r2SCAN+DMFT at 600 K with a fixed double counting, paramagnetic run on Co2 Ga2 Ge1 (space group P-3m1) finished: DMFT spectral gap in the paramagnetic state = 0.0 eV, DMFT mass enhancement = 1.34, Sommerfeld constant per formula unit calculated within DMFT = 9.1 mJ/(mol K²), highest DMFT-calculated instantaneous local moment along the quantization axis = 1.36 μB, maximum persistent local magnetic moment along one axis in the paramagnetic state (DMFT) = 0.14 μB
DFT-r2SCAN run on NaZnSc(SO4)3 (space group R3c) finished: valence-band separation Ev1 − Ev2 = 0.00 eV
DFT-HSE06 run on Cl11 La6 Pd1 (space group C2/m) finished: theoretical minimum direct energy gap = 0.53 eV
DFT-HSE06 run on Ca3 Hf1 O8 Sr3 (space group C2/m) finished: theoretical lowest direct band-gap energy E_dir = 5.508 eV
DFT-r2SCAN run on Tl2U3TiO12 (space group R-3m) finished: Ti–O nearest-neighbor distance = 1.95 Å, U–O nearest-neighbor distance = 1.99 Å, Tl–O nearest-neighbor distance = 3.02 Å
rVV10 run on CH₄P₂Te (space group P2₁2₁2), at 0.5 GPa (remark: doubtful: the gap is so narrow that the bands may be crossed or inverted) finished: theoretical lowest direct band-gap energy E_dir = 0.737 eV
DFT-HSE06 run on Mn3 O4 Sr1 (space group P-43m) finished: theoretical band-gap energy = 2.19 eV
DFT-HSE06 run on Cl4 Hg1 Tl4 (space group I4/m) finished: theoretical minimum direct energy gap = 2.72 eV, theoretical Eg (with SOC) = 2.32 eV, theoretical minimum direct band gap with spin-orbit coupling = 2.56 eV
r2SCAN+rVV10 run on Al1 Cu1 Mg2 Te4 (space group Pmn2₁) finished: V/N = 30.2 A^3/atom
DFT-r2SCAN run on N1 Zr4 (space group Cmce) finished: width of the photon-energy interval showing hyperbolic behaviour = 0.00 eV, CIE 1976 a,b chroma = 2, L* = 78, redness (a*) = 1, CIE 1976 colour parameter b* = 2, lowest of the three principal plasma energies = 2.29 eV
r2SCAN+rVV10 run on Co1 Ni1 Pd1 Pt1 (space group P2/m) finished: magnetization M = 0.87 μ_B/atom
r2SCAN+rVV10 run on F1 Se2 (space group P1) finished: density of states effective mass for electrons = 2.3 mₑ, conduction-band effective DOS at room temperature = 8.7e+19 cm⁻³, E_CB2 − E_CB1 = 0.40 eV, hole effective mass mh* = 0.36 mₑ, mh* (DOS) = 0.87 mₑ, hole effective density of states (Nv) at room temperature = 2e+19 cm⁻³
DFT-r2SCAN run on Mo2Ga2Al7 (space group C2/m) finished: EFG Vzz (Mo) = 4.33 ×10²¹ V/m², molybdenum electric field gradient (EFG) asymmetry parameter = 0.60, absolute value of the nuclear quadrupole coupling constant of molybdenum = 2.30 MHz, frequency of the uppermost Mo NQR line = 0.651 MHz, EFG Vzz (Ga) = 9.15 ×10²¹ V/m², gallium electric field gradient (EFG) asymmetry parameter = 0.12
SOGGA run on Ir4 Ni1 W5 (space group P4/mmm) (remark: doubtful: it includes the strain energy of another functional's geometry) finished: E_form = -0.21 eV per atom
r2SCAN+rVV10 with HSE06 band edges run on R-3m KLaTe₂(10-11)/P4₂/mnm MnO₂(100) finished: valence band offset ΔEv (positive if lower in MnO₂) = 0.94 eV, conduction band offset ΔEc (positive if lower in MnO₂) = 1.13 eV
DFT-r2SCAN run on Mn3FeSi4 (space group R3) finished: crystal density = 5.96 g/cc, energy relative to competing phases = 21 meV atom⁻¹, cohesion energy = 4.44 eV per atom, density of states at the Fermi energy = 0.29 per eV per atom